Computed values

| Crystal | Space group | Method | Remark | Result |
|---|---|---|---|---|
| Au₂Co₂TeO₆ | C2/m | r2SCAN | - | cell volume V 305.1 Å³; number of formula units Z 2 |
| NiW2O7 | Pnna | r2SCAN+U+rVV10 | - | unit-cell volume (40 atoms) 449.6 Å³ |
| Tl2MgO4 | Imma | r2SCAN | - | unit cell volume (Z = 4) 384.2 Å³; volume per atom 13.72 Å³ |
| ordered Sn₀.₅Si₁.₅GeC | Fmm2 | MACE-MPA-0 (machine-learned potential) | doubtful: it relaxed to a cell whose proportions differ from the given one's by over 8% | unit cell volume (32 atoms) 532.8 Å³; volume per atom 16.65 Å³ |
| Co₂(TeO₃)Cl₂ | P2₁/m | r2SCAN+U+rVV10 | - | volume of the unit cell (Z = 2) 263.5 Å³; volume per atom 16.47 Å³ |
| NaMn4O8 | P42/m | HSE06 | - | unit cell volume 553.3 Å³; number of atoms in the cell 52; volume per atom 10.64 Å³ |
| CsCoFeO₄ | P312 | r2SCAN+U | - | volume of the conventional unit cell 256.1 Å³; number of formula units Z 2 |
| In₇Bi₃As₂Sb₂ | R3m | PET-MAD-S 1.6 (machine-learned potential) | - | conventional cell volume (hexagonal axes) 1444 Å³; number of formula units Z 3 |
| Lu₂Mn₁₂P₇ | P6̄ | r2SCAN | - | unit-cell volume (Z = 1) 288.5 Å³ |
| RbPt₂S₃ | R3̄m | r2SCAN | - | unit cell volume (hexagonal axes, 36 atoms) 880.2 Å³ |
| CuGaSeTe | I4mm | rev-vdW-DF2 | - | cell volume (8 atoms) 164.0 Å³ |
| Sr₅Ag₂Bi₅ | C2/m | r2SCAN+rVV10 | - | volume of the unit cell 787.4 Å³; number of atoms in the cell 24; volume per atom 32.81 Å³ |
| TiAl3N4 | P-43m | LDA | - | volume of the unit cell 84.78 Å³; number of formula units Z 1; volume per atom 10.60 Å³ |
| Bi₂VO₄ | P2/m | r2SCAN+U+rVV10 | - | cell volume 423.4 Å³; number of formula units Z 4 |
| Na₂Fe₃O₆ | C2/m | r2SCAN | - | cell volume 248.6 Å³; number of atoms in the cell 22; volume per atom 11.30 Å³ |
| Cd₁₂Ge₁₇B₈O₅₈ | P4̄ | SCAN | - | volume of the conventional unit cell (Z = 1) 1054 Å³ |